First-principles data

| crystal | space group | theory | result |
|---|---|---|---|
| LaHfGe | Fmmm | HSE12s | cell volume V (Z = 8) 612.9 Å³ |
| Hf2ZrO3 | P-62m | DFT-r2SCAN | cell volume V (12 atoms) 151.3 Å³ |
| Cu2Ti5O12 | P2_1/c | r²SCAN+U+rVV10 | cell volume V (38 atoms) 387.2 Å³; volume per atom 10.19 Å³ |
| Li9V21O40 | I-4 | r²SCAN+U | cell volume V 1422 Å³; number of formula units Z 2 |
| BaSr2Lu2O6 | I4/mmm | DFT-r2SCAN | cell volume V (Z = 2) 376.5 Å³ |
| Na3Sm2TmSe6 | C2/m | r²SCAN+rVV10 | cell volume V 612.7 Å³; number of formula units Z 2 |
| SrIr | Pnma | DFT-PBEsol | cell volume V 216.8 Å³; number of atoms in the cell 8 |
| YSn2Pb | P4/mmm | PET-OMat-S (machine-learned potential) | cell volume V (Z = 1) 109.3 Å³ |
| Zr2SSeTe2 | Pmm2 | DFT-PBEsol | cell volume V (12 atoms) 337.1 Å³ |
| La2Ni3 | Cmcm | DFT-r2SCAN | cell volume V 412.8 Å³; number of formula units Z 4 |
| Ti6InBi | P-6m2 | DFT-HSE06 | cell volume V 144.3 Å³; number of formula units Z 1; volume per atom 18.04 Å³ |
| Hf12Sn3TcO32 | C2 | PBE0 | cell volume V (96 atoms) 1163 Å³ |
| copper manganese tin sulfide | I-4 | RPBE | cell volume V 350.2 Å³; number of atoms in the cell 16; volume per atom 21.89 Å³ |
| Cu2HPS4 | P1 | DFT-PBEsol | cell volume V 129.5 Å³; number of formula units Z 1 |
| Au2Cu8Si | C2/m | SevenNet-l3i5 (machine-learned potential) | cell volume V 287.8 Å³; number of formula units Z 2 |
| ilmenite cobalt(II) titanate | - | r²SCAN+rVV10 | cell volume V (hexagonal axes, Z = 6) 303.3 Å³; volume per atom 10.11 Å³ |